Formula; Symmetry; System; Theory; Remark; Result
CeHf3O8; P-1; -; r2SCAN; -; volume 12.2 Å³ per atom
CsMg₄BiSb₂; No. 123; -; r2SCAN; -; r2SCAN gap without the coupling 1.01 eV
Pb₄SnS₃Se₂; No. 139; uniaxial strain ε = +1% along [110]; HSE06; -; "calculated smallest direct gap 0.517 eV; energy relative to the unstrained cell 1.001 meV/atom; uniaxial stress, positive in tension 1.204 GPa"
Y₅BiS₄; No. 12; -; HSE06; -; calculated band gap with spin-orbit coupling 0.00 eV
ordered In₁.₅Al₀.₅O₃; No. 33; (010) face; r2SCAN; -; surface ionization energy 6.89 eV
chromium(II) orthosilicate; No. 70; -; PBE+U; -; spin moment of Cr 3.04 μB
CrSnO₄; No. 119; -; r²SCAN+U; -; "plasma frequency 0.72 eV; rms Fermi velocity 2.08 ×10⁵ m/s; resistivity times mean free path 214 ×10⁻¹⁶ Ω m²; lowest plasma frequency 0.15 eV; highest plasma frequency 0.88 eV; resistivity times mean free path along best axis 146 ×10⁻¹⁶ Ω m²"
chromium selenide bromide; No. 59; -; r²SCAN+rVV10; -; "site moments (Cr) 2.91 μB; site moments (Se) -0.15 μB"
V₅Zn₂C₃; No. 166; -; r2SCAN; -; bulk modulus 186 GPa
ScAuSe₂; No. 160; -; r2SCAN; -; calculated band gap 0.54 eV
Sr3Rh4Si4; I-43m; -; r2SCAN; -; volume 19.7 Å³ per atom
EuCu₂Ga₂; No. 129; -; r2SCAN; without LO-TO splitting; highest zone-center phonon 206 cm⁻¹